DFT results

With r2SCAN+U, we obtain for a thortveitite-type zinc pyrovanadate(110) slab (on: anion) a H adsorption energy at an anion site of -0.51 eV.